Computed values

At the r2SCAN level, Al2Ag12Mg5 [C2/m] shows a hull distance of 52 meV/atom, a cohesive energy E_c of 2.74 eV atom⁻¹, a density of states at the Fermi energy of 0.27 per eV per atom, a bare linear specific-heat coefficient γ_b of 12.0 mJ/(mol K²) and a D_calc of 7.17 g/cc.
At the r²SCAN+rVV10 level, KRb2Cs2Sb2As2 [C2/m] shows a hull distance of 11 meV/atom, a cohesive energy E_c of 2.35 eV atom⁻¹, a density of states at the Fermi energy of 0.27 per eV per atom, a bare linear specific-heat coefficient γ_b of 5.67 mJ/(mol K²), a D_calc of 4.05 g/cc and a formation energy per atom including spin-orbit coupling of -0.590 eV atom⁻¹.
At the r2SCAN level, In2SrBa3 [Pmc21] shows a hull distance of 16 meV/atom, a cohesive energy E_c of 2.54 eV atom⁻¹, a density of states at the Fermi energy of 1.04 per eV per atom, a bare linear specific-heat coefficient γ_b of 14.64 mJ/(mol K²) and a D_calc of 4.66 g/cc.
According to r2SCAN, Cu2YLaSi2 [P-3m1] has a hull distance of 0.0 meV/atom, a cohesive energy E_c of 4.90 eV atom⁻¹, a density of states at the Fermi energy of 0.31 per eV per atom, a bare linear specific-heat coefficient γ_b of 4.38 mJ/(mol K²) and a D_calc of 5.69 g/cc.
At the r2SCAN level, PdRhFe2 [P4/mmm] shows a hull distance of 63 meV/atom, a cohesive energy E_c of 4.85 eV atom⁻¹, a density of states at the Fermi energy of 0.52 per eV per atom, a bare linear specific-heat coefficient γ_b of 4.92 mJ/(mol K²) and a D_calc of 9.74 g/cc.
At the r2SCAN level, YZrRh2 [P4/mmm] shows a hull distance of 67 meV/atom, a cohesive energy E_c of 5.98 eV atom⁻¹, a density of states at the Fermi energy of 0.72 per eV per atom, a bare linear specific-heat coefficient γ_b of 6.80 mJ/(mol K²) and a D_calc of 8.56 g/cc.
At the r²SCAN+U level, Mn2FeF8 [I-42m] shows a hull distance of 66 meV/atom, a density of states at the Fermi energy of 0.15 per eV per atom, a bare linear specific-heat coefficient γ_b of 3.8 mJ/(mol K²) and a D_calc of 4.27 g/cc.
According to r2SCAN, CaRh2PdB [P4/mmm] has a hull distance of 98 meV/atom, a cohesive energy E_c of 5.18 eV atom⁻¹, a density of states at the Fermi energy of 0.67 per eV per atom, a bare linear specific-heat coefficient γ_b of 7.90 mJ/(mol K²) and a D_calc of 8.14 g/cc.
At the r2SCAN level, Mg2YLa5 [I4/mmm] shows a hull distance of 86 meV/atom, a cohesive energy E_c of 3.39 eV atom⁻¹, a density of states at the Fermi energy of 1.22 per eV per atom, a bare linear specific-heat coefficient γ_b of 23.04 mJ/(mol K²) and a D_calc of 5.10 g/cc.
At the r²SCAN+rVV10 level, RbCuUSe4 [P21/m] shows a hull distance of 45 meV/atom, a cohesive energy E_c of 4.20 eV atom⁻¹, a density of states at the Fermi energy of 0.20 per eV per atom, a bare linear specific-heat coefficient γ_b of 3.36 mJ/(mol K²), a D_calc of 6.43 g/cc and a formation energy per atom including spin-orbit coupling of -1.099 eV atom⁻¹.
At the r2SCAN level, VMgLa2N [P4/mmm] shows a hull distance of 48 meV/atom, a cohesive energy E_c of 4.47 eV atom⁻¹, a density of states at the Fermi energy of 0.50 per eV per atom, a bare linear specific-heat coefficient γ_b of 5.85 mJ/(mol K²) and a D_calc of 5.35 g/cc.
According to r2SCAN, PdMnSrGe2 [I-4m2] has a hull distance of 1 meV/atom, a cohesive energy E_c of 4.00 eV atom⁻¹, a density of states at the Fermi energy of 0.33 per eV per atom, a bare linear specific-heat coefficient γ_b of 3.95 mJ/(mol K²) and a D_calc of 6.61 g/cc.
At the r2SCAN level, FeCeSi2 [P-1] shows a hull distance of 0.0 meV/atom, a cohesive energy E_c of 5.09 eV atom⁻¹, a density of states at the Fermi energy of 0.67 per eV per atom, a bare linear specific-heat coefficient γ_b of 6.32 mJ/(mol K²) and a D_calc of 6.12 g/cc.
According to r2SCAN, Ga5Au13 [Pm] has a hull distance of 59 meV/atom, a cohesive energy E_c of 3.33 eV atom⁻¹, a density of states at the Fermi energy of 0.23 per eV per atom, a bare linear specific-heat coefficient γ_b of 9.9 mJ/(mol K²), a D_calc of 15.76 g/cc and a formation energy per atom including spin-orbit coupling of -0.073 eV atom⁻¹.
At the r2SCAN level, Ga2ZnNiLa [Imm2] shows a hull distance of 47 meV/atom, a cohesive energy E_c of 3.69 eV atom⁻¹, a density of states at the Fermi energy of 0.55 per eV per atom, a bare linear specific-heat coefficient γ_b of 6.50 mJ/(mol K²) and a D_calc of 7.19 g/cc.
At the r2SCAN level, Ga2ZnIr [Cmcm] shows a hull distance of 96 meV/atom, a cohesive energy E_c of 3.91 eV atom⁻¹, a density of states at the Fermi energy of 0.35 per eV per atom, a bare linear specific-heat coefficient γ_b of 3.28 mJ/(mol K²), a D_calc of 10.91 g/cc and a formation energy per atom including spin-orbit coupling of -0.326 eV atom⁻¹.